compound & space group & case & functional & result \\
\hline
Ti2NbZn & I4/mmm & (001) surface & r2SCAN+rVV10 & surface formation energy 2.18 J/m² \\
Ba$_{2}$SrMg$_{3}$ & P4/mmm & - & r2SCAN & Ba-5d N(E$_{F}$) per eV per Ba atom 1.03; Sr-4d N(E$_{F}$) per eV per Sr atom 0.92 \\